Q: What does HSE06 give for orthorhombic TaWGe₂Si₂ [Amm2, orthorhombic]?
A: The density of states within about 0.2 eV of the Fermi level is 0.205 states/eV per atom.

Task: estimate the WC result for tetragonal Al₂GaCuCa [I4mm, tetragonal].
Answer: density of states within about 0.2 eV of the Fermi level 0.346 states/eV per atom

Task: estimate the LDA result for Pt4RhCu5 [C2/m].
Answer: density of states within about 0.2 eV of the Fermi level 0.876 states/eV per atom

Task: estimate the rSCAN result for orthorhombic ZnTa₂Ti₃ [Cmmm, orthorhombic] (remark: doubtful: the cells may differ in a second way, such as a distortion that only some of them made, so their differences needn't come from the stated change).
Answer: density of states within about 0.2 eV of the Fermi level 1.131 states/eV per atom